Computed values

Compound  Symmetry  System  Method  50% thermal conductivity accumulation frequency at 100 nm grain size [cm⁻¹]  90% thermal conductivity accumulation frequency at 100 nm grain size [cm⁻¹]
Sb2O5  C2/c  at 600 K  r²SCAN  92  252
NiTi₂O₂(PO₄)₂  P2₁/c  absolute temperature 600 K  r2SCAN+U  86  400
Ca₂MgSb₂ (calcium magnesium antimonide)  Cmc2₁  absolute temperature 300 K  r2SCAN+rVV10  46  107
AlMoO₄ (aluminum molybdenum oxide)  Cmmm  absolute temperature 300 K  r2SCAN+U  162  364
AgBO₂  I4̄2d  absolute temperature 600 K  r²SCAN  225  578
Cu₂InBSe₄  I4̄  absolute temperature 600 K  r²SCAN  39  83
Ba₂MgB₆O₁₂  R3̄  absolute temperature 300 K  r²SCAN  69  180
BaYF5  C2/c  at 300 K  r²SCAN  65  222